Simulation summary

| Compound | Space group | Case | Theory | Remark | Mean outward shift of the defect site's first shell of neighbours [Å] | Largest shift of a host atom [Å] |
|---|---|---|---|---|---|---|
| Zr$_{4}$NiGa | #97 | neutral Ni-site vacancy (V$_{\mathrm{Ni}}$), supercell size: 24 atoms | DFT-r2SCAN | - | 0.031 | 0.042 |
| Li3TaO4 | C2/m | neutral O vacancy (next to 5 Li and 1 Ta), 48-atom cell | DFT-r2SCAN | - | 0.316 | 0.379 |
| Sc$_{2}$CoNiGa$_{10}$ | #123 | neutral antisite Ga on the Sc sublattice (Ga$_{\mathrm{Sc}}$), supercell size: 28 atoms | DFT-r2SCAN | - | -0.004 | 0.098 |
| Y$_{2}$CrMnO$_{6}$ | #14 | neutral antisite Cr on the Y sublattice (Cr$_{\mathrm{Y}}$), supercell size: 40 atoms | DFT-r2SCAN | not the ground state | -0.085 | 0.367 |
| Na2YScSe4 | P2/m | neutral Y vacancy, 32-atom cell | DFT-r2SCAN | - | -0.044 | 0.151 |
| LiNbFeSn | F-43m | neutral Sn-on-Nb antisite, 32-atom cell | DFT-r2SCAN | doubtful | 0.005 | 0.063 |
| Cs2K2CdP2 | R-3m | neutral K-on-Cs antisite, 49-atom cell | DFT-HSE06 | - | -0.053 | 0.104 |
| Sr$_{4}$Au$_{2}$N | #139 | neutral N-site vacancy (V$_{\mathrm{N}}$), supercell size: 35 atoms | DFT-r2SCAN | - | 0.180 | 0.366 |